First-principles data

formula	symmetry	case	functional	result	measured
NbAl₃CN₃	P3m1	-	PBEsol+DMFT	Sommerfeld coefficient γ 5.048 mJ/(mol K²)	-
Sc₄Co₃Ga	P4/mmm	-	PBEsol+DMFT	Sommerfeld coefficient γ 17.712 mJ/(mol K²)	-
HfTaRu₂	Fm3̄m	-	r²SCAN	hull distance 56 meV/atom; cohesion energy 7.32 eV per atom; density of states at the Fermi energy 0.76 per eV per atom; bare linear specific-heat coefficient γb 7.16 mJ/(mol K²); mass density 14.37 g/cc; formation energy per atom including spin-orbit coupling -0.602 eV per atom	-
CrRuAs	Pnma	-	r²SCAN	hull distance 0.0 meV/atom; cohesion energy 4.52 eV per atom; density of states at the Fermi energy 0.03 per eV per atom; bare linear specific-heat coefficient γb 0.24 mJ/(mol K²); mass density 8.50 g/cc	-
CrPt₆Zn	P4/mmm	-	r²SCAN	hull distance 0.0 meV/atom; cohesion energy 5.24 eV per atom; density of states at the Fermi energy 1.20 per eV per atom; bare linear specific-heat coefficient γb 22.64 mJ/(mol K²); mass density 18.1 g/cc; formation energy per atom including spin-orbit coupling -0.342 eV per atom	-
CaCo2B2N	I4/mmm	-	PBEsol+DMFT	Sommerfeld coefficient γ 21.276 mJ/(mol K²)	-
HP-KB₃O₅	-	-	r²SCAN	phonon contribution to the entropy (T = 50 K) 8.1 J/(mol K); phonon contribution to the entropy (T = 100 K) 28.8 J/(mol K); phonon contribution to the entropy (T = 200 K) 72.9 J/(mol K); phonon contribution to the entropy (T = 298 K) 113.4 J/(mol K); phonon contribution to the entropy (T = 600 K) 218.7 J/(mol K); phonon contribution to the entropy (T = 1000 K) 317.7 J/(mol K)	K2B6O10 (phase not stated): standard entropy 251 J/(mol K)
CuBF4	P21/c	-	r²SCAN	phonon contribution to the entropy (T = 50 K) 21.6 J/(mol K); phonon contribution to the entropy (T = 100 K) 54.6 J/(mol K); phonon contribution to the entropy (T = 200 K) 105.6 J/(mol K); phonon contribution to the entropy (T = 298 K) 144.6 J/(mol K); phonon contribution to the entropy (T = 600 K) 229.2 J/(mol K); phonon contribution to the entropy (T = 1000 K) 300.0 J/(mol K)	-
RuLiO₃	Pmmm	-	PBEsol+DMFT	Sommerfeld coefficient γ 20.535 mJ/(mol K²)	-
K3Tl3SnO8	R-3m	-	r²SCAN	heat capacity at constant volume (50 K) 78 J/(mol K); heat capacity at constant volume (100 K) 166 J/(mol K); heat capacity at constant volume (200 K) 274 J/(mol K); heat capacity at constant volume (298 K) 321 J/(mol K); heat capacity at constant volume (600 K) 358 J/(mol K); heat capacity at constant volume (1000 K) 369 J/(mol K)	-
Hf₃WN₆	Ibca	-	PET-MAD, harmonic, at constant volume, on a structure that the potential relaxed and DFT didn't	harmonic phonon heat capacity at 298 K calculated with a machine-learned potential 185 J/(mol K)	-
SrSO4	P6422	-	r²SCAN	heat capacity at constant volume (50 K) 24.6 J/(mol K); heat capacity at constant volume (100 K) 53.4 J/(mol K); heat capacity at constant volume (200 K) 81.6 J/(mol K); heat capacity at constant volume (298 K) 100.2 J/(mol K); heat capacity at constant volume (600 K) 129.0 J/(mol K); heat capacity at constant volume (1000 K) 141.0 J/(mol K)	SrSO4 (Pnma): heat capacity 107.8 J/(mol K) (298 K)
YCrS3	Pnma	-	r²SCAN	heat capacity at constant volume (50 K) 21.5 J/(mol K); heat capacity at constant volume (100 K) 60.5 J/(mol K); heat capacity at constant volume (200 K) 100.0 J/(mol K); heat capacity at constant volume (298 K) 112.5 J/(mol K); heat capacity at constant volume (600 K) 121.5 J/(mol K); heat capacity at constant volume (1000 K) 123.5 J/(mol K)	-
YRh₄ZnAl₂	P4/mmm	-	r²SCAN	hull distance 78 meV/atom; cohesion energy 5.20 eV per atom; density of states at the Fermi energy 0.19 per eV per atom; bare linear specific-heat coefficient γb 3.52 mJ/(mol K²); mass density 8.68 g/cc	-
K4CoO4	P42/nmc	-	r2SCAN+U	phonon contribution to the entropy (T = 50 K) 26.1 J/(mol K); phonon contribution to the entropy (T = 100 K) 86.4 J/(mol K); phonon contribution to the entropy (T = 200 K) 188.1 J/(mol K); phonon contribution to the entropy (T = 298 K) 261.9 J/(mol K); phonon contribution to the entropy (T = 600 K) 405.9 J/(mol K); phonon contribution to the entropy (T = 1000 K) 518.4 J/(mol K)	-
Heusler TiNi₂Al	-	-	PBEsol+DMFT	Sommerfeld coefficient γ 10.036 mJ/(mol K²)	Sommerfeld coefficient 13.368 mJ/(mol K²) (Heusler)
SrPd₂Al₃	Cmcm	-	r²SCAN	hull distance 6 meV/atom; cohesion energy 4.21 eV per atom; density of states at the Fermi energy 0.41 per eV per atom; bare linear specific-heat coefficient γb 5.82 mJ/(mol K²); mass density 5.43 g/cc	-
Ca₅Zn₃	I4/mcm	-	r²SCAN	hull distance 0.0 meV/atom; cohesion energy 2.05 eV per atom; density of states at the Fermi energy 0.89 per eV per atom; bare linear specific-heat coefficient γb 16.80 mJ/(mol K²); mass density 2.80 g/cc	-
T′-phase La₂CuO₄	-	shear strain of +5.4% between the [001] and [110] directions	PBEsol+DMFT	Sommerfeld coefficient γ 2.639 mJ/(mol K²)	-
Ti3VCo4	P4/mmm	-	PBEsol+DMFT	Sommerfeld coefficient γ 53.040 mJ/(mol K²)	-
LaYGa2O6	Pmc21	-	r²SCAN	phonon contribution to the entropy (T = 50 K) 10 J/(mol K); phonon contribution to the entropy (T = 100 K) 46 J/(mol K); phonon contribution to the entropy (T = 200 K) 129 J/(mol K); phonon contribution to the entropy (T = 298 K) 201 J/(mol K); phonon contribution to the entropy (T = 600 K) 354 J/(mol K); phonon contribution to the entropy (T = 1000 K) 477 J/(mol K)	-
BiMgO₂F	P4mm	-	r2SCAN+rVV10	phonon contribution to the entropy (T = 50 K) 11.5 J/(mol K); phonon contribution to the entropy (T = 100 K) 34.0 J/(mol K); phonon contribution to the entropy (T = 200 K) 78.0 J/(mol K); phonon contribution to the entropy (T = 298 K) 114.5 J/(mol K); phonon contribution to the entropy (T = 600 K) 191.5 J/(mol K); phonon contribution to the entropy (T = 1000 K) 253.0 J/(mol K)	-
Ti₄P₃	I4̄3d	-	r²SCAN	phonon contribution to the entropy (T = 50 K) 5.6 J/(mol K); phonon contribution to the entropy (T = 100 K) 34.3 J/(mol K); phonon contribution to the entropy (T = 200 K) 105.7 J/(mol K); phonon contribution to the entropy (T = 298 K) 162.4 J/(mol K); phonon contribution to the entropy (T = 600 K) 275.8 J/(mol K); phonon contribution to the entropy (T = 1000 K) 363.3 J/(mol K)	-
Sc₈CAs₆	Fm3̄m	-	a learned potential, quasi-harmonic to first order, at constant pressure, on a structure that the potential relaxed and DFT didn't	MLIP-predicted specific heat at constant pressure at 300 K 344 J/(mol K)	-